Simulation summary

According to LDA, Cs2Cd2SbBi (P4mm) has a unit cell volume (Z = 1) of 206.1 Å³ and a volume per atom of 34.36 Å³. According to r2SCAN+U, Ni9O10 (Cmmm) has a unit cell volume (38 atoms) of 356.4 Å³ and a volume per atom of 9.380 Å³. At the r2SCAN level, Y4Zn2Bi3 (P63/mmc) shows a unit cell volume of 498.2 Å³ and a number of atoms in the cell of 18. At the PET-OMat-S+D3(BJ) (machine-learned potential) level, InGaSbAs (R3m) shows a unit cell volume (hexagonal axes) of 344.0 Å³ and a number of formula units Z of 3.